DFT results

BaAgAs (P6$_{3}$/mmc, no. 194), native arsenic interstitial / HSE06 (remark: further charges may be stable) / ε(0/−1) − E$_{v}$: 0.00 eV / E$_{c}$ − ε(0/−1): 0.69 eV
BaCuInSi2 (I-4m2), on the lattice of BaCuAlSi2 / HISS (remark: without LO-TO splitting) / highest-frequency Γ mode without LO–TO splitting: 460 cm^-1
Y$_{2}$PdMn$_{3}$Ga$_{4}$ (P$\bar{4}$m2, no. 115) / AM05 (remark: doubtful: it includes the strain energy of another functional's geometry) / enthalpy of formation: -0.3 eV/atom
NaEuSiO$_{4}$ (Pnma, no. 62) / r²SCAN / effective density of states for holes at room temperature: 6.5e+19 cm⁻³ / energy offset ΔE to the next same-spin valence band: 0.00 eV / absolute VBM↑–VBM↓ separation: 0.55 eV
K2Mn3O7 (P-1) / r²SCAN+U / m$_{e}$* at 11° from the ab-plane normal: 3.0 mₑ / electron mass 8° off the [110] direction: 4.5 mₑ / electron mass 10° off the [1$\bar{1}$0] direction: 11 mₑ
TlNpBr$_{4}$ (C2/c, no. 15) / r²SCAN+rVV10 / net spin moment: 0.7 μ_B/atom
Ti$_{3}$C$_{2}$Cl$_{2}$/WS$_{2}$ monolayer / r²SCAN+rVV10 / rigid work of separation: 0.305 J/m2 / interlayer distance: 3.202 angstrom / work function Φ of the contact: 4.532 eV / vacuum level (VL) shift due to the added sheet: 0.136 eV
SrGeTe3 (P21/c) / r²SCAN+rVV10 / effective hole mass m$_{h}$ parallel to [10$\bar{1}$]: 0.27 mₑ / hole effective mass along b: 2.7 mₑ / effective mass of holes in a direction inclined at 3° to [101]: 3.2 mₑ
CrFeP (Pnma, no. 62) / r²SCAN / average phonon frequency of the Cr atoms: 223 cm^-1 / average phonon frequency of the Fe atoms: 285 cm^-1 / average phonon frequency of the P atoms: 373 cm^-1
Ba3Cr2MoO9 (P63/mmc) / r²SCAN+U / V$_{zz}$(Cr): -1.08 ×10²¹ V/m² / η$_{Q}$(Cr): 0.03 / Cr quadrupolar coupling magnitude: 3.90 MHz / position of the highest-frequency peak in the chromium NQR spectrum: 1.95 MHz / V$_{zz}$(Mo): 1.81 ×10²¹ V/m² / η$_{Q}$(Mo): 0.07
BaLa$_{2}$MgO$_{5}$ (Immm, no. 71) / r²SCAN / energy above the convex hull: 20 meV/atom / crystal binding energy relative to isolated atoms: 6.18 eV/atom / density: 6.15 g/cm³
Sc$_{2}$MgC (R$\bar{3}$m, no. 166) / r²SCAN / V$_{zz}$(Sc): 1.18 ×10²¹ V/m² / η$_{Q}$(Sc): 0.00 / Sc quadrupolar coupling magnitude: 6.28 MHz / position of the highest-frequency peak in the scandium NQR spectrum: 1.35 MHz / V$_{zz}$(Mg): -1.26 ×10²¹ V/m² / η$_{Q}$(Mg): 0.00